Simulation summary

r2SCAN gives monoclinic SnTiF$_6$ [C2/c] a F 2p electron count per atom (filled states) of 5.5 and a centre of gravity of the occupied F 2p states with respect to the top of the valence band of -3.66 eV.